DFT results

| compound | space group | method | result |
|---|---|---|---|
| Ca₂RuOsO₆ | P2₁/m | r²SCAN | unit cell volume 229.2 Å³; number of atoms in the cell 20 |
| Mn3FeNi4 | Cmmm | GGA-PBE | cell volume (Z = 2) 195.1 Å³ |
| BaIn₂O₄ | P2₁/m | GGA-PBEsol | volume of the unit cell 217.9 Å³; number of atoms in the cell 14 |
| Sr₅N₂S₂ | C2/m | SevenNet-0+D3(BJ) (machine-learned potential) | volume of the conventional unit cell 445.9 Å³; number of formula units Z 2 |